Calculated properties

* GeMn3Sn2 (P6/mmm): r2SCAN field gradient Vzz (Mn) -7.45 ×10²¹ V/m², field gradient's asymmetry (Mn) 0.73, quadrupole coupling size (Mn) 59.4 MHz, highest NQR line (Mn) 16.5 MHz, field gradient Vzz (Sn) -23.1 ×10²¹ V/m², field gradient's asymmetry (Sn) 0.00
* CrCsTe3Zn (P21/m): r²SCAN+rVV10 energy above hull 29 meV/atom, cohesive energy 3.01 eV/atom, density 5.38 g/cm³, formation energy with spin-orbit coupling -0.716 eV/atom
* Mg4AuZn (I422): r2SCAN computed band gap 0.0 eV
* Ce6Os2Pb (C2/m): r2SCAN electrons per atom (filled shells, Pb 6s) 1.5, band centre from the Fermi level (filled shells, Pb 6s) -8.62 eV, electrons per atom (filled shells, Pb 6p) 2.8, band centre from the Fermi level (filled shells, Pb 6p) -1.80 eV